First-principles data

At the r²SCAN+rVV10 level, La3MnBi5 [P63/mcm] shows a magnetic moment of 3.83 μB/formula unit. According to r²SCAN+rVV10, Ge4 Se5 Sn1 [R3m, #160] has a total magnetic moment of 0.00 μB per formula unit. According to WC, Cu1 O4 V2 [Fd-3m, #227] (remark: not the ground state) has a magnetic moment of 2.82 μB per formula unit. At the r²SCAN+rVV10 level, In2 Mn1 Se6 Zr2 [C2/m, #12] shows a net magnetic moment of 0.00 μB/formula unit. According to MS-PBEl, Al1 Co3 Ti2 [P4/mmm, #123] (remark: another spin order may be lower) has a total spin moment per formula unit of 2.15 μB. According to r²SCAN, Al1 Co1 Lu1 [Amm2, #38] (remark: the magnetic order is undecided) has a magnetic moment per formula unit of 0.00 μB. According to LDA, Al3 Cu1 Ti2 [P6_3/mmc, #194] has a total spin moment of 0.23 μB per formula unit. At the r²SCAN level, Cd1 In1 Mg18 Ni8 Sb8 Te12 [Pm, #6] shows a magnetic moment of 0.00 μB per formula unit. At the HSE level, scheelite gadolinium orthoniobate (remark: other calculations of this phase find no net moment) shows a magnetic moment per formula unit of 7.00 μB. According to r²SCAN+rVV10, Cr1 Na1 Se6 Sn2 [P-31m, #162] has a total magnetic moment of 0.00 μB/formula unit. At the r²SCAN level, TiV2O6 [P42/mnm] shows a total spin moment of 2.00 μB/formula unit. According to r²SCAN+U, Ga1 O5 Sr2 Y1 [P2_1/c, #14] has a total spin moment per formula unit of 0.00 μB. At the r²SCAN+U+rVV10 level, LaVF7 [P-1] (remark: the magnetic order is undecided) shows a net moment of 1.00 μB/formula unit. According to r²SCAN, Bi2 O10 Se1 Te2 [C2/c, #15] has a total magnetic moment of 0.00 μB per formula unit. According to r²SCAN, Ba1 Ca1 O6 Se1 Sr1 [F-43m, #216] has a net magnetic moment of 0.00 μB/formula unit. At the HSEsol level, Ac1 La2 Nb2 O12 Ta1 [Cc, #9] shows a magnetic moment of 0.00 μB/formula unit.